First-principles data

1. P-6m2 InSe(0001) on P-3m1 HfS2(0001): r2SCAN+rVV10 interface separation energy 0.218 J m⁻², shortest nearest-neighbor distance across the interface 3.49 Å, interface dipole potential step ΔV -0.0126 eV
2. P213 CoSi(110) on P63/mmc Ti3Al(10-10): r2SCAN+rVV10 interface separation energy 3.98 J m⁻², shortest nearest-neighbor distance across the interface 2.36 Å, work function difference (film minus the substrate) 1.52 eV
3. cubic GaAs(110) on cubic GaP(110): r2SCAN+rVV10 interface separation energy 1.91 J m⁻², shortest nearest-neighbor distance across the interface 2.34 Å, interface dipole potential step ΔV -0.0592 eV
4. P63mc ZnO(0001)A on P63/mmc InGaO3(0001): r2SCAN+rVV10 interface separation energy 1.79 J m⁻², shortest nearest-neighbor distance across the interface 1.80 Å, interface dipole potential step ΔV -0.12 eV
5. TiSi2(001) [Fddd] on monoclinic MnPS3(001): r2SCAN+rVV10 (remark: this method failed a lab check: work of separation) interface separation energy 0.65 J m⁻²
6. rhombohedral CaGa2As2(10-14) on cubic AgCl(100): r2SCAN+rVV10 interface separation energy 0.91 J m⁻², shortest nearest-neighbor distance across the interface 2.56 Å, interface dipole potential step ΔV -0.39 eV
7. cubic Au(111) on hexagonal MoSe2(0001): r2SCAN+rVV10 (remark: this method failed a lab check: work of separation) interface separation energy 0.704 J m⁻²
8. cubic SrTiO3(110) on tetragonal Ga2AsP(100) [zincblende (110)], coincidence cell 4: r2SCAN+rVV10 interface separation energy 0.743 J m⁻², shortest nearest-neighbor distance across the interface 1.62 Å, interface dipole potential step ΔV -0.274 eV
9. monoclinic Bi2O3(010) on hexagonal WSe2(0001): r2SCAN+rVV10 interface separation energy 0.277 J m⁻², shortest nearest-neighbor distance across the interface 3.21 Å, interface dipole potential step ΔV -0.146 eV
10. Ni(111) on BiOCl(001) (matlockite structure): r2SCAN+rVV10 (remark: this method failed a lab check: a work of adhesion's change between two substrates) work of interfacial separation per unit area 0.500 J m⁻², adhesion energy W_ad (capped at twice the metal's surface energy) 0.505 J m⁻², Young's contact angle 143 degrees
11. Im-3m Ta(100) on P21/c ZrO2(11-1): r2SCAN+rVV10 (remark: this method failed a lab check: work of separation) interface separation energy 2.40 J m⁻²
12. tetragonal Sn(110) on cubic Sr3SnO(110), coincidence cell 2: r2SCAN+rVV10 interface separation energy 1.26 J m⁻², shortest nearest-neighbor distance across the interface 2.83 Å, work function difference (film minus the substrate) 2.39 eV